First-principles data

Within r²SCAN+rVV10 with HSE06 band edges, Br on Te's site in pyrite-type MgTe2 (space group Pa-3) is found to have a transition level above valence band (+1/0) of 0.17 eV, a transition level below conduction band (+1/0) of 1.65 eV, a transition level above valence band (0/-1) of 0.94 eV and a transition level below conduction band (0/-1) of 0.88 eV.

A Mg-on-Ca antisite in orthorhombic Ca3MgO4 (space group Cmmm) (4f site at (0.25, 0.25, 0.5), at the chemical potential limit giving the lowest defect formation energy) was studied in r²SCAN with HSE06 band edges, where its formation energy with Fermi level in mid gap equals 0.16 eV.

bcc Li(110)/cubic CoGa(111), fit 3 was studied in r²SCAN+rVV10, where its work of separation equals 2.44 J/m², its shortest distance across equals 2.41 Å and its contact potential equals -1.30 eV.

Within r2SCAN meta-GGA, rhombohedral magnesium orthotellurate (space group R3) is found to have a rms displacement along one axis at 298 K (Mg) of 0.071 Å, a rms displacement along one axis at 298 K (Te) of 0.050 Å and a rms displacement along one axis at 298 K (O) of 0.070 Å.

Hf2TaB6 (space group P6/mmm) was studied in r2SCAN meta-GGA (remark: metallic, and in good metals electrons carry most of the heat), where its bulk over shear modulus equals 1.17, its longitudinal sound speed equals 7.13 km/s, its transverse sound speed equals 4.51 km/s, its mean sound speed equals 4.96 km/s, its Debye temperature equals 695 K and its minimum lattice thermal conductivity equals 2.0 W/(m K).

Cu2NiF9 (space group C2) was studied in r²SCAN+U, where its bulk modulus equals 67 GPa.

Within r2SCAN meta-GGA, monoclinic NdMo2SbO9 (space group C2/c) is found to have an electrons per atom (filled shells, Nd 5d) of 1.1, a band centre from the valence band top (filled shells, Nd 5d) of -3.35 eV, an electrons per atom (filled shells, Mo 4d) of 3.4, a band centre from the valence band top (filled shells, Mo 4d) of -4.22 eV, an electrons per atom (filled shells, Sb 5s) of 1.5 and a band centre from the valence band top (filled shells, Sb 5s) of -5.64 eV.

Within HSE06 with spin–orbit coupling, positive charge carriers (holes) in monoclinic In2Te2S (space group C2/m) is found to have a Seebeck coefficient at 300 K (doping 1e+18 per cm³) of 472 μV/K, a Seebeck coefficient at 300 K (doping 1e+19 per cm³) of 279 μV/K, a Seebeck coefficient at 300 K (doping 1e+20 per cm³) of 116 μV/K and a Seebeck coefficient at 300 K (doping 1e+21 per cm³) of 36 μV/K.